Simulation summary

Compound  Space group  Case  Method  Result
MgLa3Al2  P-3m1  neutral Al vacancy (site 3 of 3), 48-atom cell  r2SCAN  density of electronic states g(E) within roughly 0.4 eV on either side of the Fermi level 0.753 states/eV per atom
Ni2La3S6  #139  biaxially strained by -2.4% in the (001) plane  LDA  density of electronic states g(E) within roughly 0.4 eV on either side of the Fermi level 0.580 states/eV per atom
Sc4CSeS2  #2  under biaxial strain of +2.4% in the (001) plane, other dimensions fixed  r2SCAN  density of electronic states g(E) within roughly 0.4 eV on either side of the Fermi level 0.346 states/eV per atom; energy relative to the unstrained structure 15.48 meV/atom; direction-averaged in-plane stress σip (positive for tension) 5.682 GPa
Bi6Ag3PtNi2  #148  biaxially strained by +1% in the (0001) plane  WC  density of electronic states g(E) within roughly 0.4 eV on either side of the Fermi level 0.421 states/eV per atom
Ca2PdZn3Al4  P-4m2  -  optB86b-vdW  density of electronic states g(E) within roughly 0.4 eV on either side of the Fermi level 0.454 states/eV per atom
Y2AuCuSi2  P-6m2  Pt substituting for Cu, 1 in 4  r²SCAN+rVV10  density of electronic states g(E) within roughly 0.4 eV on either side of the Fermi level 0.365 states/eV per atom
PbPtMg2Sr  #42  -  HSE03  density of electronic states g(E) within roughly 0.4 eV on either side of the Fermi level 0.518 states/eV per atom
NbO  #221  point defect Li_Nb, doped with 16.7% lithium  LAK  density of electronic states g(E) within roughly 0.4 eV on either side of the Fermi level 0.370 states/eV per atom
Ga4Ti2Sc  #139  point defect Sc_Ga^0, 28-atom supercell  LDA  density of electronic states g(E) within roughly 0.4 eV on either side of the Fermi level 0.859 states/eV per atom
LaPo  Fm-3m  -  BEEF-vdW  density of electronic states g(E) within roughly 0.4 eV on either side of the Fermi level 0.977 states/eV per atom
ZrVSe4  P21  neutral Zr-on-V antisite, 24-atom cell  HSE06  density of electronic states g(E) within roughly 0.4 eV on either side of the Fermi level 0.174 states/eV per atom; spin polarization ratio near the Fermi energy 51.03 %; net μ_spin per cell 3.21 μB; largest local magnetic moment (spin contribution) 1.718 μB
PtMgSi  #62  point defect Sn_Si, on 1 of 16 sublattice sites  PBEsol  density of electronic states g(E) within roughly 0.4 eV on either side of the Fermi level 0.301 states/eV per atom
Mo2MgSi2  #127  point defect W_Mo, on 1 of 12 sublattice sites  PBEsol  density of electronic states g(E) within roughly 0.4 eV on either side of the Fermi level 0.265 states/eV per atom
Cu5Hg2Ga  Fmmm  -  r2SCAN  density of electronic states g(E) within roughly 0.4 eV on either side of the Fermi level 0.232 states/eV per atom
VTa7C8  #2  point defect B_C (site 4 of 4), on 1 of 16 sublattice sites  r²SCAN+SOC  density of electronic states g(E) within roughly 0.4 eV on either side of the Fermi level 0.335 states/eV per atom
SrMgRh4  F-43m  Cu substituting for Rh, 3.12% Cu  PBEsol  density of electronic states g(E) within roughly 0.4 eV on either side of the Fermi level 1.066 states/eV per atom